DFT results

| Formula | Symmetry | Theory | Result |
|---|---|---|---|
| Hg2MgS2Se | Cmc21, No. 36 | r²SCAN | unit cell volume (Z = 4) 624.9 Å³; volume per atom 26.04 Å³ |
| FeMo | Cmme, No. 67 | EAM (force field) | unit cell volume (Z = 4) 110.9 Å³ |
| CuInP2Se6 (CIPSe) | P-31c, No. 163 | r²SCAN | unit cell volume 493.2 Å³; number of formula units Z 2 |
| γ-Si2GeN4 | - | PBEsol | unit cell volume (56 atoms) 492.2 Å³ |
| AlPt2MgSc | I-4m2, No. 119 | r2SCAN+SOC | unit cell volume 177.9 Å³; number of formula units Z 2 |
| AlScCu2S3Se | P1, No. 1 | PBEsol | unit cell volume (8 atoms) 157.6 Å³ |
| cubic perovskite calcium stannate | Pm-3m, No. 221 | PBEsol | unit cell volume 65.30 Å³; number of formula units Z 1; volume per atom 13.06 Å³ |
| InCdNO | Pmc21, No. 26 | PBEsol+U+D4 | unit cell volume 125.2 Å³; number of formula units Z 2 |
| GaScGeSiO7 | P1, No. 1 | PBEsol | unit cell volume 124.2 Å³; number of formula units Z 1 |
| CoPdSi2 | Pmn21, No. 31 | MACE-MPA-0 (machine-learned potential) | unit cell volume 105.7 Å³; number of atoms in the cell 8 |
| IrSrGe2 | R-3m, No. 166 | HSE06 | unit cell volume (hexagonal axes, Z = 3) 254.0 Å³; volume per atom 21.17 Å³ |
| SnC2N2Se2 | P-1, No. 2 | rev-vdW-DF2 | unit cell volume (14 atoms) 296.5 Å³; volume per atom 21.18 Å³ |
| ScY6La | P4/mmm, No. 123 | r²SCAN | unit cell volume 264.9 Å³; number of atoms in the cell 8 |
| RhPt3 | Pm-3m, No. 221 | r²SCAN | unit cell volume (Z = 1) 59.59 Å³ |
| Ti2Ru5OsAl4 | P-3m1 | SCAN | unit cell volume (12 atoms) 162.1 Å³ |
| Bi2O2Te (bismuth oxytelluride) | I4/mmm, No. 139 | SCAN+rVV10 | unit cell volume (10 atoms) 200.8 Å³ |
| MgGe3O7 | P-1, No. 2 | r²SCAN | unit cell volume 209.7 Å³; number of formula units Z 2 |
| InB7N8 | Imm2, No. 44 | rev-vdW-DF2 | unit cell volume 327.1 Å³; number of formula units Z 2 |
| Cu2P | Fm-3m, No. 225 | PBEsol | unit cell volume 158.8 Å³; number of atoms in the cell 12 |
| HfFeIrTl | F-43m | PBEsol | unit cell volume (Z = 4) 257.1 Å³ |
| HfAu5Zn4 | P4/mmm | r²SCAN | unit cell volume (10 atoms) 163.3 Å³; volume per atom 16.33 Å³ |
| W3Al2V | P4/mmm, No. 123 | PBEsol | unit cell volume (6 atoms) 88.45 Å³; volume per atom 14.74 Å³ |
| Al4Co5Mn | P4/mmm, No. 123 | r²SCAN | unit cell volume 114.3 Å³; number of atoms in the cell 10 |
| GaIr2Ca2Ge | P4mm, No. 99 | HSE06 | unit cell volume (Z = 1) 124.6 Å³ |